First-principles data

r2SCAN gives monoclinic GaMoO2 [P2/c, monoclinic] a cell volume of 92.00 Å³, a number of formula units Z of 2 and a volume per atom of 11.50 Å³.
LDA predicts that cubic PtSbAs [P213, cubic] has a volume of the unit cell of 235.7 Å³ and a number of atoms in the cell of 12.
r2SCAN predicts that tetragonal Ba2ZrPbO6 [I4/m, tetragonal] has a cell volume of 306.0 Å³ and a number of formula units Z of 2.
PBEsol predicts that tetragonal SrFe2PAs [I4mm, tetragonal] has a volume of the conventional unit cell (Z = 2) of 166.2 Å³.
r2SCAN predicts that hexagonal Y6IrSi2 [P-62m, hexagonal] has a conventional cell volume of 226.2 Å³ and a number of formula units Z of 1.
PET-OMAD-S (machine-learned potential) gives monoclinic Ca3Hg2As4 [C2/m, monoclinic] a volume of the unit cell of 414.8 Å³ and a number of formula units Z of 2.
PBEsol predicts that MgScCuZn [P4/nmm] has a unit-cell volume of 134.2 Å³ and a number of atoms in the cell of 8.
PBE gives tetragonal KAg2VSe4 [I-42m, tetragonal] a unit cell volume of 445.8 Å³, a number of atoms in the cell of 16 and a volume per atom of 27.86 Å³.
PBEsol predicts that BaCdZn2 [R3m] has a unit-cell volume (hexagonal axes) of 310.0 Å³ and a number of formula units Z of 3.
LDA predicts that tetragonal PbCO4 [P4/nbm, tetragonal] has a conventional cell volume of 120.0 Å³ and a number of formula units Z of 2.
PBEsol gives B2 YCu a volume of the unit cell of 40.13 Å³ and a number of atoms in the cell of 2.
PBEsol predicts that tetragonal CsAgHgSe2 [I-4m2, tetragonal] has a cell volume of 277.4 Å³, a number of formula units Z of 2 and a volume per atom of 27.74 Å³.
PBEsol predicts that tetragonal LiTiO2 [P4/mmm, tetragonal] has a unit-cell volume of 33.88 Å³, a number of atoms in the cell of 4 and a volume per atom of 8.471 Å³.
r2SCAN gives KZr4AlC2O2 [P63/mmc] a unit cell volume of 304.4 Å³ and a number of formula units Z of 2.
r²SCAN+U gives BaCuVO3(PO4) [Pnma] a volume of the conventional unit cell of 591.4 Å³ and a number of atoms in the cell of 44.
r²SCAN+rVV10 gives orthorhombic AuSbS3 [Pnma, orthorhombic] a volume of the unit cell (Z = 4) of 449.6 Å³ and a volume per atom of 22.48 Å³.
HSE06 gives trigonal WMoSi2C4 [P3m1, trigonal] a unit cell volume of 90.80 Å³ and a number of formula units Z of 1.
AM05 predicts that Mn3NiF8 [P2/m] has a unit-cell volume (12 atoms) of 145.7 Å³ and a volume per atom of 12.14 Å³.
r²SCAN+rVV10 predicts that monoclinic Cs2GeOS2 [C2/m, monoclinic] has a unit cell volume of 731.5 Å³ and a number of formula units Z of 4.
PET-MAD-S 1.6 (machine-learned potential) predicts that Pd3AuCu2Sn8 [Pm] has a unit cell volume (Z = 1) of 298.3 Å³.
r2SCAN gives rhombohedral magnesium hexafluorotitanate (MgTiF6) [R-3, rhombohedral] a volume of the unit cell (hexagonal axes, 24 atoms) of 317.1 Å³ and a volume per atom of 13.21 Å³.
PET-OMat-S (machine-learned potential) predicts that rhombohedral Ba6In5N [R-3c, rhombohedral] has a unit cell volume (hexagonal axes, 72 atoms) of 2677 Å³.
r2SCAN predicts that monoclinic CsGa(SeO3)2 [C2/m, monoclinic] has a unit cell volume of 1338 Å³ and a number of atoms in the cell of 80.
HSE12s predicts that hexagonal SrAgPb [P-62m, hexagonal] has a volume of the conventional unit cell of 260.1 Å³ and a number of atoms in the cell of 9.
PBEsol gives monoclinic InGaAl2N4 [Pm, monoclinic] a conventional cell volume (8 atoms) of 94.60 Å³.
PBEsol predicts that Ta5P6 [P63/mcm] has a unit cell volume of 359.0 Å³ and a number of formula units Z of 2.
rigid-ion Morse (force field) predicts that NiGeO3 [R-3] has a unit cell volume (hexagonal axes, 30 atoms) of 293.0 Å³.
r2SCAN gives orthorhombic Cu2SiSeTe2 [Cmc21, orthorhombic] a unit cell volume (24 atoms) of 579.5 Å³ and a volume per atom of 24.15 Å³.
r2SCAN predicts that MgBi2O6 [P42/mnm] has a unit-cell volume (Z = 2) of 228.9 Å³.
vdW-DF gives NbWSe4 [Pm] a unit cell volume (6 atoms) of 144.5 Å³.
r²SCAN+rVV10 predicts that In3GaO6 [R3] has a unit cell volume (hexagonal axes) of 353.7 Å³, a number of formula units Z of 3 and a volume per atom of 11.79 Å³.
MACE-MPA-0 (machine-learned potential) gives Pd4Cu [I4/mmm] a volume of the conventional unit cell of 148.6 Å³, a number of atoms in the cell of 10 and a volume per atom of 14.86 Å³.